Computed values

amorphous Ti35Si33Nb32 oxide
functional: r2SCAN+rVV10
remark: a learned potential made the glass
material density: 3.34 g/cm3

WSnZnSe5 (C2)
functional: r2SCAN+rVV10
D_calc: 6.49 g/cm3
signed distance to the hull of all other phases (positive above): 53 meV/atom
cohesive energy of the solid: 3.93 eV per atom

Nb3Nd2Si4 (Pnma)
functional: r²SCAN
D_calc: 6.58 g/cm3
signed distance to the hull of all other phases (positive above): -7 meV/atom
density of states at the Fermi energy: 0.32 per eV per atom

non-crystalline Te-Ge-Si (25 at.% Ge and 25 at.% Si, balance Te)
functional: r2SCAN+rVV10
remark: a learned potential made the glass
material density: 4.74 g/cm3

YBe2(BO3)2(OH)·H2O (P1)
functional: r2SCAN+rVV10
D_calc: 2.92 g/cm3
signed distance to the hull of all other phases (positive above): 36 meV/atom
cohesive energy of the solid: 5.93 eV per atom

WFeN2 (P63/mmc)
functional: r²SCAN
D_calc: 11.32 g/cm3
signed distance to the hull of all other phases (positive above): -10 meV/atom
cohesive energy of the solid: 5.96 eV per atom

ZnInNS (P3m1)
functional: r2SCAN+rVV10
D_calc: 5.44 g/cm3
signed distance to the hull of all other phases (positive above): 50 meV/atom
cohesive energy of the solid: 3.56 eV per atom

Sn2CaBaO6 (P4/mmm)
functional: r²SCAN
D_calc: 6.27 g/cm3
signed distance to the hull of all other phases (positive above): 88 meV/atom
cohesive energy of the solid: 5.13 eV per atom

TaPd3 (Pmmn)
functional: r²SCAN
D_calc: 13.67 g/cm3
signed distance to the hull of all other phases (positive above): -53 meV/atom
cohesive energy of the solid: 5.55 eV per atom
density of states at the Fermi energy: 0.32 per eV per atom

Ta7Co8AlGe8 (F-43m)
functional: r²SCAN
D_calc: 10.73 g/cm3
cohesive energy of the solid: 5.73 eV per atom
density of states at the Fermi energy: 0.512 per eV per atom

NbLiO2 (P63/mmc)
functional: r2SCAN+rVV10
D_calc: 5.80 g/cm3
signed distance to the hull of all other phases (positive above): -124 meV/atom
cohesive energy of the solid: 6.18 eV per atom

Cu2O3 (C2/m)
functional: r²SCAN
D_calc: 5.85 g/cm3
cohesive energy of the solid: 3.81 eV per atom
density of states at the Fermi energy: 0.086 per eV per atom

AlPt4La2Ge3 (P-4m2)
functional: r²SCAN
D_calc: 11.1 g/cm3

Mg2TiN2F2 (R-3m)
functional: r²SCAN
D_calc: 3.60 g/cm3
signed distance to the hull of all other phases (positive above): 67 meV/atom
cohesive energy of the solid: 5.25 eV per atom

ZrRa4O6 (R-3c)
functional: r²SCAN
D_calc: 8.27 g/cm3
signed distance to the hull of all other phases (positive above): 58 meV/atom
cohesive energy of the solid: 5.54 eV per atom

murdochite-type MnMg6O8
functional: r2SCAN+U
D_calc: 3.73 g/cm3
signed distance to the hull of all other phases (positive above): -13 meV/atom